{"formula": "hexagonal TiNbAlN", "sg": "P-6m2, no. 187", "xc": "r2SCAN", "shear elastic modulus [GPa]": 115, "elastic modulus (E) [GPa]": 286, "ν": 0.24, "crystallographic density D_x [g/cm³]": 5.56, "bulk modulus of elasticity [GPa]": 184, "elastic anisotropy (universal index)": 0.13}
{"formula": "monoclinic Na2Mn(SO4)2", "sg": "C2/c, no. 15", "xc": "r²SCAN+U", "shear elastic modulus [GPa]": 27.0, "elastic modulus (E) [GPa]": 67.6, "ν": 0.25, "crystallographic density D_x [g/cm³]": 3.07, "bulk modulus of elasticity [GPa]": 43.9, "elastic anisotropy (universal index)": 0.43}
{"formula": "Y3ZnSi3", "sg": "Imm2", "xc": "r2SCAN", "shear elastic modulus [GPa]": 66.3, "elastic modulus (E) [GPa]": 160, "ν": 0.21, "crystallographic density D_x [g/cm³]": 4.72, "bulk modulus of elasticity [GPa]": 90.2, "elastic anisotropy (universal index)": 0.21}
{"formula": "hexagonal Hf4SbAs2P", "sg": "P-6m2, no. 187", "xc": "r2SCAN", "shear elastic modulus [GPa]": 70.9, "elastic modulus (E) [GPa]": 180, "ν": 0.27, "crystallographic density D_x [g/cm³]": 10.4, "bulk modulus of elasticity [GPa]": 131, "elastic anisotropy (universal index)": 1.0}
{"formula": "trigonal Nd2O2S", "sg": "P-3m1, no. 164", "xc": "r²SCAN+rVV10", "shear elastic modulus [GPa]": 62, "elastic modulus (E) [GPa]": 157}
{"formula": "triclinic C19H14N2", "sg": "P-1, no. 2", "xc": "r²SCAN+rVV10", "shear elastic modulus [GPa]": 4.1, "elastic modulus (E) [GPa]": 11.0, "ν": 0.35, "crystallographic density D_x [g/cm³]": 1.35, "bulk modulus of elasticity [GPa]": 11.5, "elastic anisotropy (universal index)": 6.7}
{"formula": "VOF3", "sg": "P-421m", "xc": "r²SCAN+U+rVV10", "shear elastic modulus [GPa]": 17, "elastic modulus (E) [GPa]": 40}
{"formula": "Nb2V4W3", "sg": "P-3m1", "xc": "r2SCAN", "shear elastic modulus [GPa]": 40.2, "elastic modulus (E) [GPa]": 114, "ν": 0.42, "crystallographic density D_x [g/cm³]": 11.5, "bulk modulus of elasticity [GPa]": 227, "elastic anisotropy (universal index)": 2.0}